First-principles data

| Crystal | Symmetry | Method | Result |
|---|---|---|---|
| Li5PSe | P4/mmm | LDA | cell volume 101.0 Å³; number of atoms in the cell 7 |
| Y3RuAl3Sn2 | P-62m, #189 | MACE-MPA-0 (machine-learned potential) | cell volume (Z = 1) 198.5 Å³ |
| Tl2Sr4O7 | Cmcm, #63 | r2SCAN | cell volume (Z = 4) 839.3 Å³ |
| K2CrMnH7 | Pca2_1, #29 | r2SCAN | cell volume (44 atoms) 616.4 Å³; volume per atom 14.01 Å³ |
| Ti2RuSi2 | Immm, #71 | r2SCAN | cell volume (Z = 2) 146.6 Å³; volume per atom 14.66 Å³ |
| Zr3TiN4O2 | Cm, #8 | r2SCAN | cell volume 262.5 Å³; number of formula units Z 2 |
| SrRu2Si | P2_1/m, #11 | r2SCAN | cell volume 1802 Å³; number of atoms in the cell 80; volume per atom 22.52 Å³ |
| SrPdP | I4_1md, #109 | PBEsol | cell volume 252.4 Å³; number of formula units Z 4 |
| Sr2FeNbO6 | P4/mmm | r2SCAN | cell volume 126.6 Å³; number of atoms in the cell 10 |
| Y4SbAsS2 | P2/m, #10 | r2SCAN | cell volume (8 atoms) 193.4 Å³ |
| Ca2PF | Pmmn | optB88-vdW | cell volume (8 atoms) 171.1 Å³; volume per atom 21.38 Å³ |
| CSi9 | R3m, #160 | GFN1-xTB (tight binding) | cell volume (hexagonal axes) 593.9 Å³; number of formula units Z 3 |
| Hf4Mo | C2/m | MACE-MPA-0 (machine-learned potential) | cell volume (Z = 2) 206.8 Å³ |
| C12H18BrNO3 | P2_1, #4 | r²SCAN+rVV10 | cell volume (70 atoms) 637.0 Å³ |
| spinel CdAl2O4 | Fd-3m, #227 | CHGNet 0.3.0 (machine-learned potential) | cell volume (56 atoms) 607.4 Å³ |
| Hf3Cu | P4/mmm, #123 | r²SCAN+rVV10 | cell volume (4 atoms) 76.81 Å³ |